| crystal | symmetry | system | functional | n_film(193 nm) | extinction coefficient k of the film at 193 nm |
|---|---|---|---|---|---|
| CsGaSe2 | C2/c | gap: G0W0, wavelength: 193, period: 100, width: 30, height: 150 | r2SCAN with the gap of G0W0@r2SCAN, with independent particles | 2.82 | 1.16 |
| ZnAs₂Cl₂ | R3̄m, No. 166 | gap: own, wavelength: 193, period: 100, width: 30, height: 150 | r2SCAN with the gap of VASP's rev-vdW-DF2, with independent particles | 1.82 | 1.72 |